Crystal; Space group; Method; Result
tetragonal Pd1 Sc1 Zr2; I4/mmm, #139; DFT-r2SCAN; "mean Bader effective charge Q_B of Sc 1.37 e; mean Bader effective charge Q_B of Zr 0.18 e; mean Bader effective charge Q_B of Pd -1.72 e"
trigonal Ac1 As1 O6 V1; P312, #149; r2SCAN+U; "mean Bader effective charge Q_B of Ac 2.44 e; mean Bader effective charge Q_B of V 2.22 e; mean Bader effective charge Q_B of As 2.87 e; mean Bader effective charge Q_B of O -1.25 e"
cubic Sc4 Si3; I4̄3d, #220; DFT-r2SCAN; "mean Bader effective charge Q_B of Sc 1.51 e; mean Bader effective charge Q_B of Si -2.01 e"
Zr2Rh; I4/mcm; DFT-r2SCAN; "mean Bader effective charge Q_B of Zr 0.99 e; mean Bader effective charge Q_B of Rh -1.98 e"
rhombohedral Er1 Mo6 Se8; R3̄, #148; DFT-r2SCAN; "mean Bader effective charge Q_B of Er 1.94 e; mean Bader effective charge Q_B of Mo 0.82 e; mean Bader effective charge Q_B of Se -0.85 e"
Y2Pd3Al9; C2/c; DFT-r2SCAN; "mean Bader effective charge Q_B of Y 1.44 e; mean Bader effective charge Q_B of Pd -3.46 e; mean Bader effective charge Q_B of Al 0.83 e"
tetragonal Au2 Ru1 Zn5; I4/mmm, #139; DFT-r2SCAN; "mean Bader effective charge Q_B of Ru -0.55 e; mean Bader effective charge Q_B of Au -0.52 e; mean Bader effective charge Q_B of Zn 0.32 e"
monoclinic Au4 Cu2 Pd3; C2/m, #12; DFT-r2SCAN; "mean Bader effective charge Q_B of Pd -0.02 e; mean Bader effective charge Q_B of Cu 0.39 e; mean Bader effective charge Q_B of Au -0.19 e"
triclinic O13 P2 V4; P1, #1; r2SCAN+U; "mean Bader effective charge Q_B of V 2.22 e; mean Bader effective charge Q_B of P 3.89 e; mean Bader effective charge Q_B of O -1.28 e"
orthorhombic Co2 Cu1 Y6; Immm, #71; DFT-r2SCAN; "mean Bader effective charge Q_B of Y 1.05 e; mean Bader effective charge Q_B of Co -2.05 e; mean Bader effective charge Q_B of Cu -2.18 e"
Sr4Sb2N; I4/mmm; r2SCAN+rVV10; "mean Bader effective charge Q_B of Sr 1.39 e; mean Bader effective charge Q_B of Sb -1.90 e; mean Bader effective charge Q_B of N -1.75 e"
triclinic C₂₆H₆F₄N₄S₄; P1̄, #2; r2SCAN+rVV10; "mean Bader effective charge Q_B of C 0.21 e; mean Bader effective charge Q_B of H 0.13 e; mean Bader effective charge Q_B of N -1.22 e; mean Bader effective charge Q_B of S 0.32 e; mean Bader effective charge Q_B of F -0.67 e"